First-principles data

Compound & Theory & Remark & Result \\
\hline
NbFeSb (110) on a TiS$_{3}$ (10-1) substrate, coincidence cell 2 & r2SCAN+rVV10 & - & ideal work of separation (W$_{sep}$) 2.08 J/m^2; shortest nearest-neighbour distance across the interface 2.12 Å; potential step due to the interface dipole -0.728 eV \\
Pbcn W2C(101) on P42/nmc ZrO2(101) & r2SCAN+rVV10 & this method failed a lab check: work of separation & ideal work of separation (W$_{sep}$) 2.00 J/m^2 \\
DyH$_{2}$ (110) on a SrSn (010) substrate & r2SCAN+rVV10 & - & ideal work of separation (W$_{sep}$) 1.34 J/m^2; shortest nearest-neighbour distance across the interface 2.51 Å; contact potential difference Φ(DyH$_{2}$) − Φ(SrSn) -0.34 eV \\
SiB$_{3}$ (110) on a CaPtO$_{3}$ (010) substrate & r2SCAN+rVV10 & - & ideal work of separation (W$_{sep}$) 4.58 J/m^2; shortest nearest-neighbour distance across the interface 1.63 Å; potential step due to the interface dipole -2.69 eV \\